CdGaAsS [R3m, rhombohedral], V_S defect by HSE06 => (2+/0) transition level above the valence band 0.48 eV, (2+/0) transition level below the conduction band 0.91 eV
sinnerite (Cu6As4S9), Cu_As defect, crystallographic site 1a located at 0.26, 0.75, 1.0 by DD-RSH-CAM (remark: further charges may be stable) => (1-/2-) double acceptor level above the valence band 0.91 eV, (1-/2-) double acceptor level below the conduction band 0.37 eV